First-principles data

[LDA] Pd5AgTe (palladium silver telluride) [P4/mmm, no. 123]: volume of the unit cell = 114.1 Å³, number of atoms in the cell = 7
[revPBE] WSi3C4 [P-43m, no. 215]: conventional cell volume (8 atoms) = 91.71 Å³
[optB88-vdW] tetragonal HfSrO3: unit-cell volume = 274.3 Å³, number of atoms in the cell = 20, volume per atom = 13.71 Å³
[rev-vdW-DF2] TaSi4C2Ge3 [R3m]: cell volume V (hexagonal axes, 30 atoms) = 483.6 Å³
[GGA-PBEsol] intermetallic PtAu2Cu9 [P-3m1, no. 164]: conventional cell volume (12 atoms) = 150.8 Å³
[GGA-PBEsol] Ti2HfTaC2N2 [C2/m]: unit cell volume (Z = 4) = 334.6 Å³, volume per atom = 10.46 Å³
[r²SCAN] TlZn3PAs2 [P-6m2, no. 187]: cell volume = 151.7 Å³, number of atoms in the cell = 7
[SG4] AgScBaTeSe2 [Cmc2_1, no. 36]: unit cell volume = 619.2 Å³, number of atoms in the cell = 24